Within LDA, a neutral Pb-on-Sn antisite (site 1 of 2) in PbSnSe2 (space group P-1) (24-atom cell) is found to have a calculated gap between filled and empty levels of 0.000 eV.
Within DD-r2SCANH, the point defect B_C (site 2 of 2) in BaC2CaO6 (space group P2_1/m, monoclinic) (substituted fraction x = 1/8) is found to have a calculated gap between filled and empty levels of 4.688 eV, a net spin moment of the cell of 1 μB and a largest spin moment on one atom of 0.620 μB.
Within LDA, Bi substituting for Hf in HfS3 (space group P21/m) (1 in 8) (remark: doubtful) is found to have a calculated gap between filled and empty levels of 0.000 eV.
Within GGA-PBEsol, Cl17Cs6Ir3Na3O (space group P1, triclinic) is found to have a calculated gap between filled and empty levels of 0.160 eV.
Within r2SCAN-L, TiS2 (titanium disulfide) (space group I4_1/amd, tetragonal) is found to have a calculated gap between filled and empty levels of 0.000 eV.